Computed values

At the r2SCAN meta-GGA level, CsMn(CN)3 (Fm-3m) shows a convex hull distance ΔE_hull of 95 meV per atom, an E_coh per atom of 5.38 eV atom⁻¹, a density of states at the Fermi level of 0.20 per eV per atom, a bare Sommerfeld coefficient of 3.68 mJ/(mol K²) and a crystallographic density D_x of 3.48 g cm⁻³.
According to r2SCAN, quasi-harmonic to first order, at constant pressure, with the electrons' part, if any, MoRu3 (P-6m2) has a C_P (r²SCAN, T = 300 K) of 98.0 J/(mol K).
According to PET-OMat, harmonic, at constant volume, on a structure that the potential relaxed and DFT didn't, Sc4Ni2In3Si (Amm2) has a constant-volume heat capacity C_V at 298 K (MLIP, harmonic approximation) of 235 J/(mol K).
At the r2SCAN meta-GGA level, Pt3Si (P4/mbm) shows a convex hull distance ΔE_hull of 134 meV per atom, an E_coh per atom of 5.90 eV atom⁻¹, a density of states at the Fermi level of 0.17 per eV per atom, a bare Sommerfeld coefficient of 1.60 mJ/(mol K²), a crystallographic density D_x of 17.31 g cm⁻³ and a DFT+SOC formation energy of -0.434 eV atom⁻¹. In experiments on Pt3Si (phase not stated), the formation enthalpy is -211 kJ/mol (298 K). In experiments on Pt3Si (α, low-temperature, GePt3 type, C2/m), the density is 17.56 g/cm³.
According to r2SCAN+rVV10, Ag2CuGeTe4 (I-4) has a convex hull distance ΔE_hull of 15 meV per atom, an E_coh per atom of 3.13 eV atom⁻¹, a density of states at the Fermi level of 0.59 per eV per atom, a bare Sommerfeld coefficient of 11.12 mJ/(mol K²), a crystallographic density D_x of 6.21 g cm⁻³ and a DFT+SOC formation energy of -0.065 eV atom⁻¹.
According to r2SCAN meta-GGA, Sc6ZnIn (P4/mmm) has a convex hull distance ΔE_hull of 69 meV per atom, an E_coh per atom of 3.74 eV atom⁻¹, a density of states at the Fermi level of 0.83 per eV per atom, a bare Sommerfeld coefficient of 15.68 mJ/(mol K²) and a crystallographic density D_x of 4.21 g cm⁻³.
At the r2SCAN meta-GGA level, Y2MgZn (P4/mmm) shows a convex hull distance ΔE_hull of 5 meV per atom, an E_coh per atom of 3.10 eV atom⁻¹, a density of states at the Fermi level of 1.00 per eV per atom, a bare Sommerfeld coefficient of 9.48 mJ/(mol K²) and a crystallographic density D_x of 4.41 g cm⁻³.
At the r2SCAN meta-GGA level, Eu3Ni13B2 (P6/mmm) shows a convex hull distance ΔE_hull of 3 meV per atom, an E_coh per atom of 4.65 eV atom⁻¹, a density of states at the Fermi level of 1.09 per eV per atom, a bare Sommerfeld coefficient of 46.4 mJ/(mol K²) and a crystallographic density D_x of 8.85 g cm⁻³.
At the r2SCAN meta-GGA level, Na2Mn2CrS6 (C2/m) shows a convex hull distance ΔE_hull of 18 meV per atom, an E_coh per atom of 3.79 eV atom⁻¹, a density of states at the Fermi level of 0.30 per eV per atom, a bare Sommerfeld coefficient of 7.9 mJ/(mol K²) and a crystallographic density D_x of 3.12 g cm⁻³.
At the r2SCAN+U level, Bi2CoSnO6 (P21/c) shows a vibrational entropy at 50 K of 28 J/(mol K), a vibrational entropy at 100 K of 80 J/(mol K), a vibrational entropy at 200 K of 177 J/(mol K), a vibrational entropy at 298 K of 254 J/(mol K), a vibrational entropy at 600 K of 412 J/(mol K) and a vibrational entropy at 1000 K of 536 J/(mol K).
At the r2SCAN meta-GGA level, YMnRu (Imma) shows a convex hull distance ΔE_hull of 0.0 meV per atom, an E_coh per atom of 4.84 eV atom⁻¹, a density of states at the Fermi level of 0.71 per eV per atom, a bare Sommerfeld coefficient of 4.98 mJ/(mol K²) and a crystallographic density D_x of 7.50 g cm⁻³.
According to r2SCAN meta-GGA, MgPtZn3 (Cmcm) has a convex hull distance ΔE_hull of 105 meV per atom, an E_coh per atom of 2.72 eV atom⁻¹, a density of states at the Fermi level of 0.29 per eV per atom, a bare Sommerfeld coefficient of 3.40 mJ/(mol K²), a crystallographic density D_x of 8.53 g cm⁻³ and a DFT+SOC formation energy of -0.350 eV atom⁻¹.
According to r2SCAN meta-GGA, AuAgTe4 (P2/c) has a lowest zone-center optical phonon frequency (negative if imaginary) of 42.74 1/cm, a direction-averaged CLTE at 300 K of 14.83 ppm/°C, a Grüneisen parameter at 300 K of 0.957, a heat capacity C_p at 300 K of 148.32 J/(mol K) and an entropy at 298.15 K of 285.96 J/(mol K).
At the r2SCAN+rVV10 level, a-Zr0.64Ti0.08Nb0.06Te0.22O2.03 (remark: a learned potential made the glass) shows a vibrational entropy at 300 K of 2.36 k_B per atom and a zero-point energy of 67.9 meV per atom.
At the PBEsol+DMFT level, Fe2BC (P-6m2) (with the lattice vectors of Ru2BC) shows a Sommerfeld parameter γ of 20.648 mJ/(mol K²).
According to r2SCAN meta-GGA, Cr4AlC2P (P-6m2) has a convex hull distance ΔE_hull of 61 meV per atom, an E_coh per atom of 4.67 eV atom⁻¹, a density of states at the Fermi level of 0.52 per eV per atom, a bare Sommerfeld coefficient of 9.76 mJ/(mol K²) and a crystallographic density D_x of 5.40 g cm⁻³.
According to r2SCAN meta-GGA, Rh2CuGa (P4/mmm) has a convex hull distance ΔE_hull of 38 meV per atom, an E_coh per atom of 4.79 eV atom⁻¹, a density of states at the Fermi level of 1.08 per eV per atom, a bare Sommerfeld coefficient of 10.16 mJ/(mol K²) and a crystallographic density D_x of 10.77 g cm⁻³.
At the PBEsol+DMFT level, Co2AlGe2 (P-3m1) (+2% biaxial strain in the (0001) plane) shows a Sommerfeld parameter γ of 4.830 mJ/(mol K²).
At the r2SCAN meta-GGA level, CsLiN2H4S2O6 (P-1) shows a vibrational entropy at 50 K of 46 J/(mol K), a vibrational entropy at 100 K of 110 J/(mol K), a vibrational entropy at 200 K of 208 J/(mol K), a vibrational entropy at 298 K of 286 J/(mol K), a vibrational entropy at 600 K of 469 J/(mol K) and a vibrational entropy at 1000 K of 634 J/(mol K).
At the r2SCAN meta-GGA level, Mg5Pd3Ag (P63/mcm) shows a convex hull distance ΔE_hull of 63 meV per atom, an E_coh per atom of 3.11 eV atom⁻¹, a density of states at the Fermi level of 0.33 per eV per atom, a bare Sommerfeld coefficient of 7.02 mJ/(mol K²) and a crystallographic density D_x of 5.93 g cm⁻³.
At the r2SCAN, quasi-harmonic to first order, at constant pressure, with the electrons' part, if any level, GaTi3N2 (P63/mmc) shows a C_P (r²SCAN, T = 300 K) of 121.8 J/(mol K).
At the PET-OMAD-S (machine-learned potential) level, Ba3PCl3 (Pm-3m) shows a lowest zone-center optical phonon frequency (negative if imaginary) of 41.57 1/cm, a direction-averaged CLTE at 300 K of 19.69 ppm/°C, a Grüneisen parameter at 300 K of 1.634, a heat capacity C_p at 300 K of 174.72 J/(mol K) and an entropy at 298.15 K of 317.17 J/(mol K).
According to r2SCAN+rVV10, Mg3Al2Se6 (R3) has a constant-volume heat capacity (Cv, 50 K) of 80 J/(mol K), a constant-volume heat capacity (Cv, 100 K) of 152 J/(mol K), a constant-volume heat capacity (Cv, 200 K) of 224 J/(mol K), a constant-volume heat capacity (Cv, 298 K) of 249 J/(mol K), a constant-volume heat capacity (Cv, 600 K) of 267 J/(mol K) and a constant-volume heat capacity (Cv, 1000 K) of 272 J/(mol K).
At the PBEsol+DMFT level, Rb2PdPtO4 (Amm2) (+2.4% equibiaxial strain in (100)) shows a Sommerfeld parameter γ of 31.488 mJ/(mol K²).